- Cs2Ba2AsSb (#99): SevenNet-0 (machine-learned potential) (remark: doubtful: it relaxed to a cell whose proportions differ from the given one's by over 8%) unit cell volume 299.0 Å³, number of formula units Z 1, volume per atom 49.83 Å³
- Sr2InBiO6 (#12): LDA unit cell volume 279.1 Å³, number of formula units Z 2
- Ra2CrPuO6 (#225): r2SCAN+U unit cell volume (Z = 4) 589.6 Å³
- empressite (AgTe): OFR2 unit cell volume 820.8 Å³, number of atoms in the cell 32
- ScNi (#221): r2SCAN0 unit cell volume (Z = 1) 30.92 Å³
- Sn2GeSi (P-6m2): PET-OMAD-S (machine-learned potential) unit cell volume 221.4 Å³, number of formula units Z 2
- ZrMo2O5 (#2): r²SCAN unit cell volume 546.7 Å³, number of atoms in the cell 48
- Pb3CdTe4 (#166): MACE-MPA-0 (machine-learned potential) unit cell volume (hexagonal axes) 806.3 Å³, number of formula units Z 3
- K3MnH5 (#140): r²SCAN unit cell volume 659.2 Å³, number of atoms in the cell 36
- Ba4GaTaO8 (#65): r²SCAN unit cell volume 439.5 Å³, number of atoms in the cell 28, volume per atom 15.70 Å³
- CaY3ON3 (#123): r²SCAN unit cell volume 115.9 Å³, number of atoms in the cell 8
- Sn2BiAsSe2S3 (#8): r²SCAN unit cell volume (Z = 2) 491.3 Å³
- Pd3Ag4 (#71): GGA-PBEsol unit cell volume 218.9 Å³, number of formula units Z 2, volume per atom 15.63 Å³
- SrSc2S3 (P-3m1): r²SCAN unit cell volume 122.2 Å³, number of atoms in the cell 6
- Ba2ScTaO6 (#38): MACE-MPA-0 (machine-learned potential) unit cell volume 291.4 Å³, number of atoms in the cell 20
- TiNb2B4 (#71): r²SCAN unit cell volume 142.7 Å³, number of atoms in the cell 14
- Ta4Pt (#87): PET-OMAD-S (machine-learned potential) unit cell volume 170.7 Å³, number of atoms in the cell 10
- K2Ca2SbBi (#99): rev-vdW-DF2 unit cell volume (Z = 1) 238.9 Å³, volume per atom 39.81 Å³
- Cu2SnTe3 (#9): r²SCAN unit cell volume 689.3 Å³, number of atoms in the cell 24, volume per atom 28.72 Å³
- SrCaHf2O6 (#123): PW91 unit cell volume 140.3 Å³, number of formula units Z 1
- Pd2NiGe4 (#166): r²SCAN unit cell volume (hexagonal axes, 21 atoms) 344.4 Å³
- RbNaH2I4 (#23): GGA-PBEsol unit cell volume (16 atoms) 550.9 Å³, volume per atom 34.43 Å³
- ScNb4 (#12): r²SCAN unit cell volume 187.8 Å³, number of formula units Z 2, volume per atom 18.78 Å³
- Na2ReF7 (#15): r²SCAN unit cell volume (40 atoms) 519.2 Å³
- Na8TiAs4 (#227): r²SCAN unit cell volume (104 atoms) 2582 Å³
- Be2Si2As3P (#5): r²SCAN unit cell volume (16 atoms) 293.4 Å³
- La2Si2O7 (#96): SevenNet-0 (machine-learned potential) unit cell volume (44 atoms) 624.1 Å³
- TaNbReB (#38): r²SCAN unit cell volume 221.1 Å³, number of formula units Z 4
- LaZnAs (#156): vdW-DF-C09 unit cell volume 67.51 Å³, number of atoms in the cell 3
- AlSb (F-43m): GGA-PBE unit cell volume (8 atoms) 242.0 Å³
- AgCu2PTe4 (#42): GGA-PBEsol unit cell volume (32 atoms) 841.9 Å³
- YGa (#63): r2SCAN+D3 unit cell volume (Z = 4) 188.2 Å³, volume per atom 23.53 Å³